First-principles data

With r²SCAN+U, we obtain for K3MnF6 in P21/c an elastic tensor component C44 of 15.5 GPa, an elastic tensor component C55 of 8.1 GPa, an elastic tensor component C66 of 19.4 GPa, an elastic tensor component C15 of -6.0 GPa, an elastic tensor component C25 of 2.2 GPa and an elastic tensor component C35 of 2.1 GPa.
With DFT-r2SCAN, we obtain for monoclinic intermetallic Y2Pt2Ga in C2/c, no. 15 an elastic tensor component C44 of 36.6 GPa, an elastic tensor component C55 of 41.6 GPa, an elastic tensor component C66 of 52.2 GPa, an elastic tensor component C15 of -14.2 GPa, an elastic tensor component C25 of 10.3 GPa and an elastic tensor component C35 of -9.9 GPa.
With r²SCAN+rVV10, we obtain for triclinic C5H9Al3FN2O12P3 in P-1, no. 2 an elastic tensor component C45 of 0.8 GPa, an elastic tensor component C46 of -0.6 GPa and an elastic tensor component C56 of 4.6 GPa.
With r²SCAN+rVV10, we obtain for monoclinic CH8BeF4LiNO in P2_1/c, no. 14 an elastic tensor component C11 of 32.4 GPa, an elastic tensor component C12 of 10.7 GPa, an elastic tensor component C13 of 18.6 GPa, an elastic tensor component C22 of 35.1 GPa, an elastic tensor component C23 of 14.6 GPa and an elastic tensor component C33 of 44.7 GPa.
With r²SCAN+U and HSE06, we obtain for monoclinic hafnium vanadium oxide HfV2O6 in Cm, no. 8 an elastic tensor component C46 of 5.7 GPa.
Calculations on orthorhombic yttrium zinc silicide Y4ZnSi3 in Pmm2, no. 25 with DFT-r2SCAN yield an elastic tensor component C11 of 167 GPa, an elastic tensor component C12 of 58.5 GPa, an elastic tensor component C13 of 30.9 GPa, an elastic tensor component C22 of 142 GPa, an elastic tensor component C23 of 49.5 GPa and an elastic tensor component C33 of 172 GPa.
With r²SCAN+rVV10, we obtain for tetradymite (Bi14Te13S8) in R-3 an elastic tensor component C11 of 77.3 GPa, an elastic tensor component C12 of 20.7 GPa, an elastic tensor component C13 of 16.9 GPa, an elastic tensor component C33 of 30.5 GPa, an elastic tensor component C44 of 14.5 GPa and an elastic tensor component C14 of -4.3 GPa.
Calculations on La7Pd17P12 in C2/m with DFT-r2SCAN yield an elastic tensor component C11 of 212 GPa, an elastic tensor component C12 of 88.7 GPa, an elastic tensor component C13 of 102 GPa, an elastic tensor component C22 of 191 GPa, an elastic tensor component C23 of 105 GPa and an elastic tensor component C33 of 202 GPa.
Calculations on monoclinic barium copper zinc fluoride Ba2Cu3ZnF14 in C2/c, no. 15 with DFT-r2SCAN yield an elastic tensor component C11 of 95.0 GPa, an elastic tensor component C12 of 60.1 GPa, an elastic tensor component C13 of 39.4 GPa, an elastic tensor component C22 of 127 GPa, an elastic tensor component C23 of 59.3 GPa and an elastic tensor component C33 of 132 GPa.
Calculations on orthorhombic intermetallic BaSrAg5Al5 in Amm2, no. 38 with DFT-r2SCAN yield an elastic tensor component C11 of 122 GPa, an elastic tensor component C12 of 33.4 GPa, an elastic tensor component C13 of 47.8 GPa, an elastic tensor component C22 of 94.9 GPa, an elastic tensor component C23 of 45.3 GPa and an elastic tensor component C33 of 101 GPa.
Calculations on monoclinic Sr4CaYCu4Co2O14 in C2/m, no. 12 with r²SCAN+U yield an elastic tensor component C11 of 212 GPa, an elastic tensor component C12 of 90.2 GPa, an elastic tensor component C13 of 76.1 GPa, an elastic tensor component C22 of 228 GPa, an elastic tensor component C23 of 72.8 GPa and an elastic tensor component C33 of 196 GPa.
With DFT-r2SCAN, we obtain for hexagonal La2Ni2GeP in P-6m2, no. 187 an elastic tensor component C11 of 162 GPa, an elastic tensor component C12 of 93.8 GPa, an elastic tensor component C13 of 66.3 GPa, an elastic tensor component C33 of 151 GPa and an elastic tensor component C44 of 45.7 GPa.
Calculations on monoclinic yttrium nickel tin germanide Y4Ni2SnGe4 in C2/m, no. 12 with DFT-r2SCAN yield an elastic tensor component C11 of 162 GPa, an elastic tensor component C12 of 67.7 GPa, an elastic tensor component C13 of 41.8 GPa, an elastic tensor component C22 of 169 GPa, an elastic tensor component C23 of 67.7 GPa and an elastic tensor component C33 of 157 GPa.
With r²SCAN+rVV10, we obtain for PtSbS4 in C2/m an elastic tensor component C11 of 35.0 GPa, an elastic tensor component C12 of 15.9 GPa, an elastic tensor component C13 of 27.1 GPa, an elastic tensor component C22 of 141 GPa, an elastic tensor component C23 of 48.0 GPa and an elastic tensor component C33 of 82.8 GPa.
With r²SCAN+rVV10, we obtain for monoclinic thallium tin sulfide Tl2SnS3 in C2/m, no. 12 an elastic tensor component C44 of 10.9 GPa, an elastic tensor component C55 of 3.0 GPa, an elastic tensor component C66 of 18.5 GPa, an elastic tensor component C15 of -3.8 GPa, an elastic tensor component C25 of -2.3 GPa and an elastic tensor component C35 of -2.4 GPa.
With r²SCAN+rVV10, we obtain for monoclinic chromic anhydride (CrO3) in C2/c, no. 15 an elastic tensor component C44 of 16.2 GPa, an elastic tensor component C55 of 19.4 GPa, an elastic tensor component C66 of 2.0 GPa, an elastic tensor component C15 of -6.5 GPa, an elastic tensor component C25 of -2.4 GPa and an elastic tensor component C35 of -20.5 GPa.
With DFT-r2SCAN, we obtain for orthorhombic intermetallic Co4GaAl3 in Pmmm, no. 47 an elastic tensor component C44 of 112 GPa, an elastic tensor component C55 of 152 GPa and an elastic tensor component C66 of 151 GPa.
With r²SCAN+rVV10, we obtain for tetragonal niobium oxide trichloride (NbOCl3) in P-42_1m, no. 113 an elastic tensor component C11 of 20.1 GPa, an elastic tensor component C12 of 11.3 GPa, an elastic tensor component C13 of 8.2 GPa, an elastic tensor component C33 of 86.1 GPa, an elastic tensor component C44 of 12.6 GPa and an elastic tensor component C66 of 11.6 GPa.
Calculations on monoclinic C4HBr2NO2 in P2_1/c, no. 14 with r²SCAN+rVV10 yield an elastic tensor component C11 of 24.7 GPa, an elastic tensor component C12 of 11.6 GPa, an elastic tensor component C13 of 14.1 GPa, an elastic tensor component C22 of 53.1 GPa, an elastic tensor component C23 of 8.7 GPa and an elastic tensor component C33 of 17.4 GPa.
Calculations on La2Ir3CuAl4 in P-4m2 with DFT-r2SCAN yield an elastic tensor component C11 of 157 GPa, an elastic tensor component C12 of 95.6 GPa, an elastic tensor component C13 of 115 GPa, an elastic tensor component C33 of 159 GPa, an elastic tensor component C44 of 35.9 GPa and an elastic tensor component C66 of 7.4 GPa.
With DFT-r2SCAN, we obtain for Ca2YAu6 in C2/m (remark: elastically unstable) an elastic tensor component C44 of 0.5 GPa, an elastic tensor component C55 of 33.9 GPa, an elastic tensor component C66 of 6.7 GPa, an elastic tensor component C15 of -11.0 GPa, an elastic tensor component C25 of -7.4 GPa and an elastic tensor component C35 of 1.5 GPa.
With DFT-r2SCAN, we obtain for monoclinic strontium calcium ruthenium oxide SrCa3Ru4O12 in Pm, no. 6 an elastic tensor component C44 of 83.4 GPa, an elastic tensor component C55 of 108 GPa, an elastic tensor component C66 of 67.7 GPa, an elastic tensor component C15 of 4.5 GPa, an elastic tensor component C25 of 0.8 GPa and an elastic tensor component C35 of 2.5 GPa.
Calculations on cubic intermetallic Li2AgBi in F-43m, no. 216 with DFT-r2SCAN yield an elastic tensor component C11 of 49.7 GPa, an elastic tensor component C12 of 41.5 GPa and an elastic tensor component C44 of 41.3 GPa.
With DFT-r2SCAN, we obtain for monoclinic calcium palladium scandium oxide CaPdScO4 in C2/c, no. 15 an elastic tensor component C44 of 48.8 GPa, an elastic tensor component C55 of 83.4 GPa, an elastic tensor component C66 of 59.9 GPa, an elastic tensor component C15 of 15.1 GPa, an elastic tensor component C25 of -17.0 GPa and an elastic tensor component C35 of -0.5 GPa.
Calculations on cubic Ca3NF3 in Pm-3m, no. 221 with DFT-r2SCAN yield an elastic tensor component C11 of 180 GPa, an elastic tensor component C12 of 32.6 GPa and an elastic tensor component C44 of 48.3 GPa.
With DFT-r2SCAN, we obtain for tetragonal Ca8P5Br in I-4, no. 82 an elastic tensor component C11 of 98.5 GPa, an elastic tensor component C12 of 21.5 GPa, an elastic tensor component C13 of 20.8 GPa, an elastic tensor component C33 of 105 GPa, an elastic tensor component C44 of 26.9 GPa and an elastic tensor component C66 of 22.8 GPa.
Calculations on RhPd2Bi4 in C2/m with DFT-r2SCAN yield an elastic tensor component C44 of 36.4 GPa, an elastic tensor component C55 of 30.8 GPa, an elastic tensor component C66 of 32.4 GPa, an elastic tensor component C15 of -14.5 GPa, an elastic tensor component C25 of 5.3 GPa and an elastic tensor component C35 of 15.1 GPa.
Calculations on Gd3ONSe2 in C2/m with DFT-r2SCAN yield an elastic tensor component C44 of 54.7 GPa, an elastic tensor component C55 of 26.7 GPa, an elastic tensor component C66 of 49.7 GPa, an elastic tensor component C15 of 11.7 GPa, an elastic tensor component C25 of 9.6 GPa and an elastic tensor component C35 of 23.6 GPa.
Calculations on tetragonal intermetallic Li2Sr3 in P4_2/mnm, no. 136 with DFT-r2SCAN yield an elastic tensor component C11 of 19.6 GPa, an elastic tensor component C12 of 10.5 GPa, an elastic tensor component C13 of 7.7 GPa, an elastic tensor component C33 of 22.8 GPa, an elastic tensor component C44 of 8.5 GPa and an elastic tensor component C66 of 9.9 GPa.
With DFT-r2SCAN, we obtain for orthorhombic intermetallic ScNbNi6 in Pmm2, no. 25 an elastic tensor component C44 of 69.6 GPa, an elastic tensor component C55 of 72.6 GPa and an elastic tensor component C66 of 70.0 GPa.
With DFT-r2SCAN, we obtain for Sr3Pd3Zn in Cmcm an elastic tensor component C11 of 88.5 GPa, an elastic tensor component C12 of 37.3 GPa, an elastic tensor component C13 of 39.0 GPa, an elastic tensor component C22 of 69.1 GPa, an elastic tensor component C23 of 38.7 GPa and an elastic tensor component C33 of 77.5 GPa.
With DFT-r2SCAN, we obtain for monoclinic scandium copper silicide ScCuSi3 in P2/m, no. 10 an elastic tensor component C46 of 4.4 GPa.